We ran r2SCAN+rVV10 on Li(110)/TaB(010) and found that its interfacial work of separation is 2.49 J/m2, its minimum interfacial distance is 2.33 Å and its Φ(Li) − Φ(TaB) is -1.13 eV. When BaNpTiO$_{6}$ in P-31c is calculated with DFT (r2SCAN), the nearest-neighbour Ti–O distance is 1.97 Å, the nearest-neighbour Np–O distance is 2.06 Å and the nearest-neighbour Ba–O distance is 2.71 Å. We ran r2SCAN+rVV10 on C$_{15}$H$_{13}$Cl$_{2}$NO$_{2}$ in P-1 and found that its N 2p PDOS per atom integrated over occupied states is 3.8, its occupied N 2p band center relative to the valence band maximum is -5.77 eV, its Cl 3p PDOS per atom integrated over occupied states is 5.0 and its occupied Cl 3p band center relative to the valence band maximum is -3.74 eV. We ran r2SCAN + spin-orbit coupling on AgVTeO$_{6}$ in P-31c (remark: The undoped crystal's own electrons and holes change the coefficient by 10 μV/K or more up to 10¹⁹ per cm³ at 300 K, up to 10²⁰ at 600 K and up to 10²¹ at 900 K, and the second set's often at heavier doping and lower temperature too. Those values, of which some even have their sign reversed, hang on the gap, and on giving electrons and holes the same relaxation time. r2SCAN usually makes a gap too narrow. HSE06 gives these bands a gap of 1.08 eV) and found that its thermopower S (undoped, T = 300 K) is -64 μV/K, its thermopower S (undoped, T = 600 K) is -61 μV/K and its thermopower S (undoped, T = 900 K) is -57 μV/K. When V$_{3}$Mo$_{8}$ in C2/m is calculated with DFT (r2SCAN), the stiffness coefficient c$_{11}$ is 431 GPa, the stiffness coefficient c$_{12}$ is 153 GPa, the stiffness coefficient c$_{13}$ is 175 GPa, the stiffness coefficient c$_{22}$ is 457 GPa, the stiffness coefficient c$_{23}$ is 153 GPa and the stiffness coefficient c$_{33}$ is 433 GPa. We ran DFT (r2SCAN) on Tl$_{3}$InSb$_{2}$Te$_{2}$Se$_{4}$ in C2/m and found that its static dielectric constant ε$_{0}$ is 110. When CaMgAg$_{2}$Al$_{2}$ in P-3m1 is calculated with DFT (r2SCAN), the ε′(633 nm) is -8.2 and the imaginary part of the relative permittivity at 633 nm is 15. We ran RPA+ on HSE06's orbitals on interstitial manganese diffusion in zinc-blende gallium monophosphide (q=0, unpaired electrons: 3) and found that its three-dimensional diffusion barrier is 0.63 eV.